crystal	space group	system	functional	remark	result
Bi$_3$SbSe$_6$	P2$_1$/m, No. 11	wavelength: 430, thickness: 500, diameter: 20, bias: 1.2, gap: HSE06, bands: semilocal	a photodiode's simulation (drift-diffusion, with HSE06's gap and AMSET on r2SCAN's bands)	-	bandwidth (BW) as a photodiode 5.88 GHz; photodiode quantum efficiency (QE) at 430 nm 100 %; product of 3 dB bandwidth and QE 5.88 GHz; saturation current density J$_{sat}$ 2878.1 A/cm²
HfGe$_2$O$_6$	C2/c, No. 15	wavelength: 155, thickness: 2000, diameter: 50, bias: 3, gap: HSE06, bands: semilocal	a photodiode's simulation (drift-diffusion, with HSE06's gap and AMSET on r2SCAN's bands)	-	bandwidth (BW) as a photodiode 3.81 GHz; photodiode quantum efficiency (QE) at 155 nm 100 %; product of 3 dB bandwidth and QE 3.81 GHz; saturation current density J$_{sat}$ 246.1 A/cm²
In2HfS3	P21/m	wavelength: 487, thickness: 500, diameter: 5, bias: 0, gap: HSE06, bands: semilocal, shift: 0.41	a photodiode's simulation (drift-diffusion from r2SCAN and HSE06, with an input set by hand)	with an input set by hand	bandwidth (BW) as a photodiode 5.71 GHz; photodiode quantum efficiency (QE) at 487 nm 100 %; product of 3 dB bandwidth and QE 5.71 GHz; saturation current density J$_{sat}$ 748.2 A/cm²
ThSn$_2$O$_6$	Pca2$_1$, No. 29	wavelength: 248, thickness: 2000, diameter: 80, bias: 5, gap: HSE06, bands: semilocal	a photodiode's simulation (drift-diffusion, with HSE06's gap and AMSET on r2SCAN's bands)	-	bandwidth (BW) as a photodiode 5.01 GHz; photodiode quantum efficiency (QE) at 248 nm 100 %; product of 3 dB bandwidth and QE 5.01 GHz; saturation current density J$_{sat}$ 512.6 A/cm²
ScSbTe$_3$	R3m, No. 160	-	a photodiode's simulation (drift-diffusion, with HSE06's gap and carriers and r2SCAN+rVV10's spectrum)	-	bandwidth (BW) as a photodiode 5.71 GHz; product of 3 dB bandwidth and QE 5.71 GHz; saturation current density J$_{sat}$ 964.8 A/cm²; photodiode quantum efficiency (QE) at 850 nm 100 %